1. Tl4YNp3Se8 in R-3m: r2SCAN+rVV10 magnetic moment per atom 0.75 Bohr magnetons per atom
2. Al₂GaN₃ in P6₃mc, hexagonal: DFT-HSE06 magnetic moment per atom 0.00 Bohr magnetons per atom
3. Mg3HgTe4 in I-42m: r2SCAN+rVV10 magnetic moment per atom 0.00 Bohr magnetons per atom
4. CoCr2Se4 in C2/m: DFT-r2SCAN magnetic moment per atom 0.00 Bohr magnetons per atom
5. cesium manganese bromide in P6₃/mmc, hexagonal: B3LYP (remark: in its own antiferromagnetic order) magnetic moment per atom 0.00 Bohr magnetons per atom
6. Cl₂F₃LiMoO in C2/m, monoclinic: rev-vdW-DF2 magnetic moment per atom 0.00 Bohr magnetons per atom
7. TiVN2 in Fd-3m: DFT-PBEsol magnetic moment per atom 0.00 Bohr magnetons per atom
8. AuFeSn₂ in P3̄m1, trigonal: DFT-r2SCAN magnetic moment per atom 0.00 Bohr magnetons per atom